{"compound": "D024 Pt₃Ti", "method": "DFT-r2SCAN", "Ti c-axis RMS displacement at 298 K [Å]": 0.070, "Ti RMS displacement ⊥ c at 298 K [Å]": 0.069, "Pt c-axis RMS displacement at 298 K [Å]": 0.064, "Pt RMS displacement ⊥ c at 298 K [Å]": 0.063}
{"compound": "UO₂(O₂)·4H₂O", "space_group": "C2/c", "method": "r²SCAN+rVV10", "U rms displacement from equilibrium along a, ⟨u_a²⟩^(1/2), at 298 K [Å]": 0.099, "r.m.s. amplitude of vibration of uranium parallel to the b axis at 298 K [Å]": 0.131, "U c-axis RMS displacement at 298 K [Å]": 0.079, "O rms displacement from equilibrium along a, ⟨u_a²⟩^(1/2), at 298 K [Å]": 0.126, "r.m.s. amplitude of vibration of oxygen parallel to the b axis at 298 K [Å]": 0.177, "O c-axis RMS displacement at 298 K [Å]": 0.124}
{"compound": "CuAgCa₂F₈", "space_group": "P-1", "method": "DFT-r2SCAN", "Ag rms displacement from equilibrium along a, ⟨u_a²⟩^(1/2), at 298 K [Å]": 0.101, "r.m.s. amplitude of vibration of silver parallel to the b axis at 298 K [Å]": 0.092, "Ag c-axis RMS displacement at 298 K [Å]": 0.104, "Ca rms displacement from equilibrium along a, ⟨u_a²⟩^(1/2), at 298 K [Å]": 0.088, "r.m.s. amplitude of vibration of calcium parallel to the b axis at 298 K [Å]": 0.092, "Ca c-axis RMS displacement at 298 K [Å]": 0.087}
{"compound": "hafnium titanate", "space_group": "P-1", "method": "DFT-r2SCAN", "O rms displacement from equilibrium along a, ⟨u_a²⟩^(1/2), at 298 K [Å]": 0.076, "r.m.s. amplitude of vibration of oxygen parallel to the b axis at 298 K [Å]": 0.075, "O c-axis RMS displacement at 298 K [Å]": 0.076}
{"compound": "Ba2AgF8", "space_group": "Immm", "method": "DFT-r2SCAN", "F rms displacement from equilibrium along a, ⟨u_a²⟩^(1/2), at 298 K [Å]": 0.139, "r.m.s. amplitude of vibration of fluorine parallel to the b axis at 298 K [Å]": 0.150, "F c-axis RMS displacement at 298 K [Å]": 0.129}
{"compound": "Al6C3N2", "space_group": "R-3m", "method": "DFT-r2SCAN", "Al c-axis RMS displacement at 298 K [Å]": 0.059, "Al RMS displacement ⊥ c at 298 K [Å]": 0.062, "C c-axis RMS displacement at 298 K [Å]": 0.062, "C RMS displacement ⊥ c at 298 K [Å]": 0.060, "N c-axis RMS displacement at 298 K [Å]": 0.058, "N RMS displacement ⊥ c at 298 K [Å]": 0.066}
{"compound": "SnIn₂ZnO₆", "space_group": "R3", "method": "DFT-r2SCAN", "Zn c-axis RMS displacement at 298 K [Å]": 0.097, "Zn RMS displacement ⊥ c at 298 K [Å]": 0.077, "In c-axis RMS displacement at 298 K [Å]": 0.072, "In RMS displacement ⊥ c at 298 K [Å]": 0.064, "Sn c-axis RMS displacement at 298 K [Å]": 0.066, "Sn RMS displacement ⊥ c at 298 K [Å]": 0.060}
{"compound": "Ca₂P₂O₇·2H₂O", "space_group": "P-1", "method": "DFT-r2SCAN", "P rms displacement from equilibrium along a, ⟨u_a²⟩^(1/2), at 298 K [Å]": 0.076, "r.m.s. amplitude of vibration of phosphorus parallel to the b axis at 298 K [Å]": 0.079, "P c-axis RMS displacement at 298 K [Å]": 0.080, "O rms displacement from equilibrium along a, ⟨u_a²⟩^(1/2), at 298 K [Å]": 0.104, "r.m.s. amplitude of vibration of oxygen parallel to the b axis at 298 K [Å]": 0.104, "O c-axis RMS displacement at 298 K [Å]": 0.109}
{"compound": "Na₂CuN₄O₁₂", "space_group": "P2₁/c", "method": "DFT-r2SCAN", "N rms displacement from equilibrium along a, ⟨u_a²⟩^(1/2), at 298 K [Å]": 0.142, "r.m.s. amplitude of vibration of nitrogen parallel to the b axis at 298 K [Å]": 0.132, "N c-axis RMS displacement at 298 K [Å]": 0.144, "O rms displacement from equilibrium along a, ⟨u_a²⟩^(1/2), at 298 K [Å]": 0.179, "r.m.s. amplitude of vibration of oxygen parallel to the b axis at 298 K [Å]": 0.162, "O c-axis RMS displacement at 298 K [Å]": 0.175}
{"compound": "CrSr₂O₃Br", "space_group": "P4/nmm", "method": "r²SCAN+U+rVV10", "Br c-axis RMS displacement at 298 K [Å]": 0.111, "Br RMS displacement ⊥ c at 298 K [Å]": 0.092}
{"compound": "chalcopyrite BeSiP₂", "method": "DFT-r2SCAN", "Be c-axis RMS displacement at 298 K [Å]": 0.085, "Be RMS displacement ⊥ c at 298 K [Å]": 0.084, "Si c-axis RMS displacement at 298 K [Å]": 0.070, "Si RMS displacement ⊥ c at 298 K [Å]": 0.071, "P c-axis RMS displacement at 298 K [Å]": 0.071, "P RMS displacement ⊥ c at 298 K [Å]": 0.070}
{"compound": "AlInCu₂S₄", "space_group": "I-4", "method": "DFT-r2SCAN", "Cu c-axis RMS displacement at 298 K [Å]": 0.124, "Cu RMS displacement ⊥ c at 298 K [Å]": 0.127, "In c-axis RMS displacement at 298 K [Å]": 0.097, "In RMS displacement ⊥ c at 298 K [Å]": 0.100, "Al c-axis RMS displacement at 298 K [Å]": 0.090, "Al RMS displacement ⊥ c at 298 K [Å]": 0.092}
{"compound": "Zn₃MgSe₄", "space_group": "I-42m", "method": "DFT-r2SCAN", "Mg c-axis RMS displacement at 298 K [Å]": 0.115, "Mg RMS displacement ⊥ c at 298 K [Å]": 0.114, "Zn c-axis RMS displacement at 298 K [Å]": 0.114, "Zn RMS displacement ⊥ c at 298 K [Å]": 0.115, "Se c-axis RMS displacement at 298 K [Å]": 0.099, "Se RMS displacement ⊥ c at 298 K [Å]": 0.100}
{"compound": "Ga₂SrBa₂As₄", "space_group": "C2/m", "method": "r²SCAN+rVV10", "Ga rms displacement from equilibrium along a, ⟨u_a²⟩^(1/2), at 298 K [Å]": 0.100, "r.m.s. amplitude of vibration of gallium parallel to the b axis at 298 K [Å]": 0.101, "Ga c-axis RMS displacement at 298 K [Å]": 0.110, "As rms displacement from equilibrium along a, ⟨u_a²⟩^(1/2), at 298 K [Å]": 0.100, "r.m.s. amplitude of vibration of arsenic parallel to the b axis at 298 K [Å]": 0.098, "As c-axis RMS displacement at 298 K [Å]": 0.105}
{"compound": "Sr2YAg5S6", "space_group": "C2/m", "method": "DFT-r2SCAN", "Ag rms displacement from equilibrium along a, ⟨u_a²⟩^(1/2), at 298 K [Å]": 0.158, "r.m.s. amplitude of vibration of silver parallel to the b axis at 298 K [Å]": 0.187, "Ag c-axis RMS displacement at 298 K [Å]": 0.128, "Sr rms displacement from equilibrium along a, ⟨u_a²⟩^(1/2), at 298 K [Å]": 0.107, "r.m.s. amplitude of vibration of strontium parallel to the b axis at 298 K [Å]": 0.101, "Sr c-axis RMS displacement at 298 K [Å]": 0.113}
{"compound": "PdBa₂F₆", "space_group": "Cmce", "method": "DFT-r2SCAN", "F rms displacement from equilibrium along a, ⟨u_a²⟩^(1/2), at 298 K [Å]": 0.162, "r.m.s. amplitude of vibration of fluorine parallel to the b axis at 298 K [Å]": 0.153, "F c-axis RMS displacement at 298 K [Å]": 0.154}
{"compound": "TiZrN", "space_group": "Pmmn", "method": "DFT-r2SCAN", "N rms displacement from equilibrium along a, ⟨u_a²⟩^(1/2), at 298 K [Å]": 0.063, "r.m.s. amplitude of vibration of nitrogen parallel to the b axis at 298 K [Å]": 0.058, "N c-axis RMS displacement at 298 K [Å]": 0.072}
{"compound": "MnBa₂Se₃", "space_group": "Pnma", "method": "r²SCAN+rVV10", "Se rms displacement from equilibrium along a, ⟨u_a²⟩^(1/2), at 298 K [Å]": 0.106, "r.m.s. amplitude of vibration of selenium parallel to the b axis at 298 K [Å]": 0.103, "Se c-axis RMS displacement at 298 K [Å]": 0.105}
{"compound": "PdIrMg₄Si₂", "space_group": "P-6m2", "method": "DFT-r2SCAN", "Si c-axis RMS displacement at 298 K [Å]": 0.100, "Si RMS displacement ⊥ c at 298 K [Å]": 0.069}
{"compound": "In₂BaSi₃O₁₀", "space_group": "P2₁/m", "method": "DFT-r2SCAN", "Ba rms displacement from equilibrium along a, ⟨u_a²⟩^(1/2), at 298 K [Å]": 0.086, "r.m.s. amplitude of vibration of barium parallel to the b axis at 298 K [Å]": 0.088, "Ba c-axis RMS displacement at 298 K [Å]": 0.077, "In rms displacement from equilibrium along a, ⟨u_a²⟩^(1/2), at 298 K [Å]": 0.071, "r.m.s. amplitude of vibration of indium parallel to the b axis at 298 K [Å]": 0.071, "In c-axis RMS displacement at 298 K [Å]": 0.065}
{"compound": "K₄CsI₅", "space_group": "Immm", "method": "r²SCAN+rVV10", "I rms displacement from equilibrium along a, ⟨u_a²⟩^(1/2), at 298 K [Å]": 0.188, "r.m.s. amplitude of vibration of iodine parallel to the b axis at 298 K [Å]": 0.191, "I c-axis RMS displacement at 298 K [Å]": 0.185}
{"compound": "SrWF6", "space_group": "P-1", "method": "r²SCAN+U", "Sr rms displacement from equilibrium along a, ⟨u_a²⟩^(1/2), at 298 K [Å]": 0.121, "r.m.s. amplitude of vibration of strontium parallel to the b axis at 298 K [Å]": 0.106, "Sr c-axis RMS displacement at 298 K [Å]": 0.108, "W rms displacement from equilibrium along a, ⟨u_a²⟩^(1/2), at 298 K [Å]": 0.110, "r.m.s. amplitude of vibration of tungsten parallel to the b axis at 298 K [Å]": 0.097, "W c-axis RMS displacement at 298 K [Å]": 0.093}
{"compound": "Bi8Te3", "space_group": "R-3m", "method": "r²SCAN+rVV10", "Bi c-axis RMS displacement at 298 K [Å]": 0.133, "Bi RMS displacement ⊥ c at 298 K [Å]": 0.117, "Te c-axis RMS displacement at 298 K [Å]": 0.113, "Te RMS displacement ⊥ c at 298 K [Å]": 0.105}
{"compound": "IrBa₃LiO₆", "space_group": "C2/c", "method": "DFT-r2SCAN", "Li rms displacement from equilibrium along a, ⟨u_a²⟩^(1/2), at 298 K [Å]": 0.155, "r.m.s. amplitude of vibration of lithium parallel to the b axis at 298 K [Å]": 0.146, "Li c-axis RMS displacement at 298 K [Å]": 0.162, "Ba rms displacement from equilibrium along a, ⟨u_a²⟩^(1/2), at 298 K [Å]": 0.086, "r.m.s. amplitude of vibration of barium parallel to the b axis at 298 K [Å]": 0.082, "Ba c-axis RMS displacement at 298 K [Å]": 0.083}
{"compound": "disodium tetrachloropalladate", "space_group": "P4/ncc", "method": "DFT-r2SCAN", "Na c-axis RMS displacement at 298 K [Å]": 0.167, "Na RMS displacement ⊥ c at 298 K [Å]": 0.178, "Pd c-axis RMS displacement at 298 K [Å]": 0.142, "Pd RMS displacement ⊥ c at 298 K [Å]": 0.133, "Cl c-axis RMS displacement at 298 K [Å]": 0.178, "Cl RMS displacement ⊥ c at 298 K [Å]": 0.147}
{"compound": "Au3O4", "space_group": "P21/c", "method": "DFT-r2SCAN", "Au rms displacement from equilibrium along a, ⟨u_a²⟩^(1/2), at 298 K [Å]": 0.090, "r.m.s. amplitude of vibration of gold parallel to the b axis at 298 K [Å]": 0.074, "Au c-axis RMS displacement at 298 K [Å]": 0.076, "O rms displacement from equilibrium along a, ⟨u_a²⟩^(1/2), at 298 K [Å]": 0.109, "r.m.s. amplitude of vibration of oxygen parallel to the b axis at 298 K [Å]": 0.089, "O c-axis RMS displacement at 298 K [Å]": 0.091}
{"compound": "HfRh₂Ba₃O₉", "space_group": "P-3m1", "method": "DFT-r2SCAN", "Ba c-axis RMS displacement at 298 K [Å]": 0.073, "Ba RMS displacement ⊥ c at 298 K [Å]": 0.073, "Rh c-axis RMS displacement at 298 K [Å]": 0.049, "Rh RMS displacement ⊥ c at 298 K [Å]": 0.049, "Hf c-axis RMS displacement at 298 K [Å]": 0.052, "Hf RMS displacement ⊥ c at 298 K [Å]": 0.054}
{"compound": "MgCs₂H₄", "space_group": "Pnma", "method": "DFT-r2SCAN", "Cs rms displacement from equilibrium along a, ⟨u_a²⟩^(1/2), at 298 K [Å]": 0.170, "r.m.s. amplitude of vibration of cesium parallel to the b axis at 298 K [Å]": 0.181, "Cs c-axis RMS displacement at 298 K [Å]": 0.185, "Mg rms displacement from equilibrium along a, ⟨u_a²⟩^(1/2), at 298 K [Å]": 0.151, "r.m.s. amplitude of vibration of magnesium parallel to the b axis at 298 K [Å]": 0.155, "Mg c-axis RMS displacement at 298 K [Å]": 0.151}
{"compound": "AlInBaTe₄", "space_group": "P4/nbm", "method": "r²SCAN+rVV10", "Ba c-axis RMS displacement at 298 K [Å]": 0.160, "Ba RMS displacement ⊥ c at 298 K [Å]": 0.122, "In c-axis RMS displacement at 298 K [Å]": 0.098, "In RMS displacement ⊥ c at 298 K [Å]": 0.142, "Al c-axis RMS displacement at 298 K [Å]": 0.109, "Al RMS displacement ⊥ c at 298 K [Å]": 0.129}
{"compound": "zirconium sulfocarbide MAX phase", "space_group": "P6₃/mmc", "method": "DFT-r2SCAN", "Zr c-axis RMS displacement at 298 K [Å]": 0.051, "Zr RMS displacement ⊥ c at 298 K [Å]": 0.056, "C c-axis RMS displacement at 298 K [Å]": 0.068, "C RMS displacement ⊥ c at 298 K [Å]": 0.063, "S c-axis RMS displacement at 298 K [Å]": 0.060, "S RMS displacement ⊥ c at 298 K [Å]": 0.064}
{"compound": "yttrium oxysulphate", "space_group": "C2/c", "method": "DFT-r2SCAN", "Y rms displacement from equilibrium along a, ⟨u_a²⟩^(1/2), at 298 K [Å]": 0.077, "r.m.s. amplitude of vibration of yttrium parallel to the b axis at 298 K [Å]": 0.068, "Y c-axis RMS displacement at 298 K [Å]": 0.069, "S rms displacement from equilibrium along a, ⟨u_a²⟩^(1/2), at 298 K [Å]": 0.074, "r.m.s. amplitude of vibration of sulfur parallel to the b axis at 298 K [Å]": 0.066, "S c-axis RMS displacement at 298 K [Å]": 0.070}
{"compound": "CoFeF4", "space_group": "P21/c", "method": "r²SCAN+U", "F rms displacement from equilibrium along a, ⟨u_a²⟩^(1/2), at 298 K [Å]": 0.110, "r.m.s. amplitude of vibration of fluorine parallel to the b axis at 298 K [Å]": 0.118, "F c-axis RMS displacement at 298 K [Å]": 0.110}